DFT results

MACE-MPA-0 (machine-learned potential) run on PdInSn (#156) finished: unit cell volume (Z = 1) = 66.87 Å³
DFT-PBE run on Sr2TiNbO6 (#123) finished: unit cell volume (Z = 1) = 128.6 Å³, volume per atom = 12.86 Å³
r2SCAN-L run on Mo6SiAs (#200) finished: unit-cell volume = 119.7 Å³, number of atoms in the cell = 8
EAM (force field) run on AgPt7 (#166) finished: volume of the conventional unit cell (hexagonal axes, 24 atoms) = 363.9 Å³, volume per atom = 15.16 Å³
DFT (r2SCAN) run on BaPt2Ga (#166) finished: volume of the unit cell (hexagonal axes, 12 atoms) = 284.4 Å³
DFT (LDA) run on Na4SSe (#123) finished: volume of the conventional unit cell (6 atoms) = 139.3 Å³
DFT (LDA) run on MgCdSSe (#156) finished: unit cell volume = 97.73 Å³, number of formula units Z = 1, volume per atom = 24.43 Å³
DFT (r2SCAN) run on Cu11Al9 (#12) finished: cell volume = 540.8 Å³, number of atoms in the cell = 40, volume per atom = 13.52 Å³
DFT (r2SCAN) run on Sc4CoCu2Ga (#166) finished: cell volume (hexagonal axes) = 404.2 Å³, number of formula units Z = 3
hybrid DFT (HSE06) run on anatase-type ZrO2 finished: unit cell volume (Z = 4) = 171.1 Å³
r2SCAN+rVV10 run on LaBi3O6 (#175) finished: unit cell volume (Z = 2) = 364.0 Å³
MEAM (force field) run on V (#223) finished: unit cell volume = 113.3 Å³, number of atoms in the cell = 8, volume per atom = 14.16 Å³
DFT-PBEsol run on ZrSbSe (#71) finished: cell volume = 271.3 Å³, number of formula units Z = 4, volume per atom = 22.61 Å³
DFT (r2SCAN) run on Na5PoO6 (#12) finished: cell volume = 310.1 Å³, number of atoms in the cell = 24
AM05 run on BaSrZrTiO6 (#6) finished: unit cell volume = 133.5 Å³, number of formula units Z = 1
MACE-MPA-0 (machine-learned potential) run on Zr2SnO3 (#187) (remark: doubtful: it relaxed to a cell whose proportions differ from the given one's by over 8%) finished: unit cell volume (Z = 1) = 102.9 Å³
DFT-PBE run on NiPtGeSi (#6) finished: unit cell volume (8 atoms) = 116.2 Å³, volume per atom = 14.52 Å³
PET-OMat-S (machine-learned potential) run on ErV (#187) (remark: doubtful: it relaxed to a cell whose proportions differ from the given one's by over 8%) finished: unit cell volume = 44.47 Å³, number of atoms in the cell = 2, volume per atom = 22.24 Å³
vdW-DF3-opt2 run on vacancy-ordered double perovskite Rb2SnBr6 (#225) finished: volume of the conventional unit cell (Z = 4) = 1185 Å³
r2SCAN+rVV10 run on C5H8NO8PSr2 (#2) finished: volume of the conventional unit cell = 530.5 Å³, number of atoms in the cell = 50, volume per atom = 10.61 Å³
MACE-MPA-0 (machine-learned potential) run on Ta2ReMn (Pmma) finished: volume of the conventional unit cell (Z = 2) = 124.3 Å³, volume per atom = 15.53 Å³
DFT-PBEsol run on Ag2HgSnS3Se (#8) finished: cell volume V (16 atoms) = 395.7 Å³
DFT (r2SCAN) run on beta-Zn(OH)Cl finished: unit cell volume (32 atoms) = 435.8 Å³, volume per atom = 13.62 Å³
DFT (r2SCAN) run on Al4Nb3O14 (P-1) finished: cell volume (Z = 2) = 426.7 Å³